formula	symmetry	case	theory	remark	result
barium fluorotitanate	-	(11-20)-oriented slab, ca. 7 Å thick, outermost fluorine exchanged for bromine	N12-SX	-	calculated smallest direct gap 3.198 eV
rhombohedral SrCaPt3Zn	R3m	uniaxially strained by +1.5% along [1-100]	PBEsol	-	calculated band-gap energy 0.00 eV
KNpCl6	P-31c	-	HSE06	-	calculated min. direct gap 2.72 eV
Sr2P6O17	P21	-	r²SCAN	signs depend on the cell's orientation	piezoelectric modulus d14 -3.9 pC/N; piezoelectric modulus d16 -0.4 pC/N; piezoelectric modulus d21 2.6 pC/N; piezoelectric modulus d22 10.2 pC/N; piezoelectric modulus d23 -0.7 pC/N; piezoelectric modulus d25 -4.2 pC/N